RuGa3 in P42/mnm, No. 136, germanium incorporated on the gallium sublattice, Wyckoff position 8j (0.35, 0.35, 0.27) | r²SCAN with HSE06 band edges (remark: further charges may be stable) | (+1/0) thermodynamic transition level above the valence band edge: 0.79 eV | (+1/0) thermodynamic transition level below the conduction band edge: 0.01 eV